Calculated properties

We ran r²SCAN on monoclinic ClFO7Pb2Se2Ti (space group #4) (remark: signs depend on the cell's orientation) and found that its electro-optic coefficient r22 is -15.9 pm/V, its electro-optic coefficient r32 is -5.92 pm/V, its electro-optic coefficient r12 is -2.73 pm/V, its electro-optic coefficient r52 is 1.54 pm/V, its electro-optic coefficient r43 is -1.32 pm/V and its electro-optic coefficient r41 is 0.94 pm/V.

We ran r²SCAN on In3S4 (space group C2/m) and found that its heat of formation is -0.69 eV per atom.

When tetragonal AlNbRu2 (space group #123) is calculated with r²SCAN, the magnitude of the Nb quadrupole coupling constant is 25.6 MHz, the highest NQR transition frequency for Nb is 4.26 MHz, the main component V_zz of the EFG tensor at Al is -1.04 ×10²¹ V/m², the electric field gradient asymmetry η at the aluminum nucleus is 0.00, the magnitude of the Al quadrupole coupling constant is 3.67 MHz and the highest NQR transition frequency for Al is 1.10 MHz.

When orthorhombic AsIn2Sc4Te (space group #65) is calculated with r²SCAN, the volume per atom is 24.3 Å^3/atom.

When Sc2NiGe3 (space group Cm) is calculated with r²SCAN, the ε_2^inter(3 eV) is 16 and the ε_2^inter(5 eV) is 11.

We ran HSE on a Mg_Ti-N_O pair in anatase titanium dioxide (remark: Mg_Ti–N_O(+5) has rearranged away from the named sites; Mg_Ti–N_O(+5) may not be converged) and found that its (+2/+5) thermodynamic transition level above the valence band edge is 2.25 eV and its (+2/+5) thermodynamic transition level below the conduction band edge is 1.40 eV.

When the point defect V_Rh⁰ in monoclinic Au3Ba8Rh2 (space group #12) (Rh-rich) is calculated with r²SCAN, the unrelaxed defect formation energy is 0.60 eV and the Δμ_tot is 0.3 Bohr magnetons.

We ran r²SCAN+U on cubic nickel bromate (Ni(BrO3)2) (space group #205) and found that its calculated bandgap is 4.10 eV.

When rhombohedral Al3Hf2Ni (space group #166) is calculated with r²SCAN+rVV10, the DFT (r2SCAN+rVV10) work of adhesion to the magnesium (0001) surface is 2.29 J m-2.

We ran r²SCAN on monoclinic Li3Mg2O6Ta (space group #12) and found that its magnitude of the Ta quadrupole coupling constant is 724 MHz and its highest NQR transition frequency for Ta is 152 MHz.

We ran r²SCAN on tetragonal FeGa3Ir4 (space group #123) and found that its magnitude of m_s(Fe) with SOC is 3.36 Bohr magnetons, its magnitude of m_s(Ir) with SOC is 0.25 Bohr magnetons and its net spin magnetisation including spin-orbit coupling is 4.35 μB per formula unit.

We ran HSE06+SOC on hole-type charge carriers in monoclinic AgAuTe (space group #12) and found that its thermopower at 900 K for a doping level of 1e+18 cm⁻³ is 16 uV/K, its thermopower at 900 K for a doping level of 1e+19 cm⁻³ is 16 uV/K, its thermopower at 900 K for a doping level of 1e+20 cm⁻³ is 19 uV/K and its thermopower at 900 K for a doping level of 1e+21 cm⁻³ is 35 uV/K.

When monoclinic Hf2N3Y2 (space group #12) is calculated with r²SCAN, the density of states at the Fermi energy including spin-orbit interaction is 0.29 per eV per atom and the cohesion energy calculated with SO coupling is 6.61 eV per atom.

When rhombohedral MoNb3O24P6 (space group #146) is calculated with HSE, the calculated E_g (direct) is 1.70 eV.

We ran r²SCAN+rVV10 with HSE06 band edges on the point defect Pb_Mo in 2H-molybdenum disulfide and found that its unpaired-spin count for q = -1 is 1 and its unpaired-spin count for q = -2 is 0.00.

When trigonal C2Hf3N (space group #164) is calculated with r²SCAN, the net spin moment is 0.00 μB per atom.

We ran r²SCAN+SOC on TiNbCo2 (space group P4/mmm) and found that its Ti orbital magnetic moment (spin quantization axis along c) is -0.007 Bohr magnetons, its Nb orbital magnetic moment (spin quantization axis along c) is -0.010 Bohr magnetons, its Co orbital magnetic moment (spin quantization axis along c) is 0.049 Bohr magnetons, its μ_orb of Nb (spins ∥ a) is -0.012 Bohr magnetons and its μ_orb of Co (spins ∥ a) is 0.050 Bohr magnetons.

We ran r²SCAN+rVV10 on rhombohedral BaCaGaRh (space group #160) and found that its shortest Rh–Ga distance is 2.48 angstrom, its shortest Ca–Ga distance is 3.07 angstrom and its shortest Ba–Rh distance is 3.34 angstrom.

When CoTc on amorphous HfSiO4 is calculated with r²SCAN with HSE06 band edges (remark: a learned potential made the glass; doubtful), the p-type Schottky barrier height is 4.321 eV.

We ran r²SCAN on tetragonal Ir3PdSi4Y2 (space group #115) and found that its main component V_zz of the EFG tensor at Y is 4.68 ×10²¹ V/m², its electric field gradient asymmetry η at the yttrium nucleus is 0.27, its main component V_zz of the EFG tensor at Pd is 3.46 ×10²¹ V/m², its electric field gradient asymmetry η at the palladium nucleus is 0.00, its magnitude of the Pd quadrupole coupling constant is 55.3 MHz and its highest NQR transition frequency for Pd is 16.6 MHz.

We ran r²SCAN on rhombohedral Nb2Ru3Sn2 (space group #160) (at 600 K) and found that its Λ_median of heat-carrying phonons is 23 nm, its median group velocity of heat-carrying phonons is 2.8 km s⁻¹ and its median lifetime of the phonons responsible for heat conduction is 6.8 ps.

When tetragonal FeMoNbRu3SnZn (space group #129) is calculated with GGA-PBEsol, the volumetric mass density is 10.59 g/cc, the decomposition energy ΔE_d (compound minus competing phases) is 54 meV per atom and the density of states at the Fermi level is 0.36 per eV per atom.

When the point defect V_O in monoclinic AgCuO2 (space group #12) (in equilibrium with the phases into which the crystal would decompose) is calculated with r²SCAN with HSE06 band edges, the midgap formation energy is 1.40 eV.

We ran HSE on the point defect Sn_Pt⁰ in monoclinic NbPt2S8Sn (space group #12) (24-atom cell) (remark: doubtful: the cells may differ in a second way, such as a distortion that only some of them made, so their differences needn't come from the stated change) and found that its mean density of states in a window of roughly ±0.4 eV centred on E_F is 0.160 states/eV per atom.

We ran r²SCAN with HSE06 band edges on a crystalline Ta3YN4 gate electrode on a-Al2O3, interfacial oxygen 7 nm⁻² (remark: a learned potential made the glass; doubtful) and found that its p-type Schottky barrier height is 3.462 eV.

When CdZn3S3Se (space group R3m) (+1.5% shear strain between [0001] and [11-20]) is calculated with Stillinger-Weber (force field), the lowest optical phonon frequency at Γ (imaginary shown as negative) is 58.78 cm⁻¹.

When the point defect Mg_Ga in tetragonal AlGa2Sb3 (space group #119) is calculated with HSE, the (-1/0) thermodynamic transition level above the valence band edge is 0.02 eV and the (-1/0) thermodynamic transition level below the conduction band edge is 1.16 eV.

When Al2MoO6 (space group P42/mnm) is calculated with r²SCAN, the calculated bandgap is 1.22 eV.

We ran r²SCAN+SOC on holes in In2Sn2O7 (space group Fd-3m) (remark: The undoped crystal's own electrons and holes change the coefficient by 10 μV/K or more up to 10¹⁸ per cm³ at 900 K, and the second set's often at heavier doping and lower temperature too. Those values hang on the gap, and on giving electrons and holes the same relaxation time. r2SCAN usually makes a gap too narrow. HSE06 gives these bands a gap of 1.96 eV) and found that its thermopower at 900 K for a doping level of 1e+18 cm⁻³ is 664 uV/K, its thermopower at 900 K for a doping level of 1e+19 cm⁻³ is 602 uV/K, its thermopower at 900 K for a doping level of 1e+20 cm⁻³ is 406 uV/K and its thermopower at 900 K for a doping level of 1e+21 cm⁻³ is 213 uV/K.

We ran r²SCAN on tetragonal Ba2O4Sc (space group #139) and found that its stiffness coefficient c11 is 172 GPa, its stiffness coefficient c12 is 59.7 GPa, its stiffness coefficient c13 is 57.0 GPa, its stiffness coefficient c33 is 172 GPa, its stiffness coefficient c44 is 31.8 GPa and its stiffness coefficient c66 is 56.4 GPa.

We ran r²SCAN on triclinic C9H8O4S (space group #2) and found that its band gap E_g neglecting spin-orbit coupling (r2SCAN) is 2.61 eV.

We ran HISS+SOC on the (110) surface of SrPbSe2 (space group P4/mmm) (12.3 Å film) and found that its surface ionization energy is 4.59 eV.